Computed values

We ran r2SCAN+U+rVV10 on TlSrMnCl5 [C2/c] and found that its magnetic moment per atom is 0.00 μB/atom. When Fe2Pd6Ga [C2/m, No. 12] is calculated with DFT (r2SCAN), the D(EF) is 0.47 per eV per atom. When Ca2IrCdN [P4/mmm, No. 123] is calculated with DFT (r2SCAN), the Ca 3d contribution to N(EF) in states per eV per Ca atom is 0.24, the Ir 5d contribution to N(EF) in states per eV per Ir atom is 0.20, the Cd 4d contribution to N(EF) in states per eV per Cd atom is 0.003 and the N 2p contribution to N(EF) in states per eV per N atom is 0.11. When I41/amd Sn(101) on Cmcm NbB(001), fit 2 is calculated with r2SCAN+rVV10, the work of separation is 2.66 J m⁻², the shortest interatomic distance across the interface is 2.39 Å and the contact potential difference V_CPD is 0.755 eV.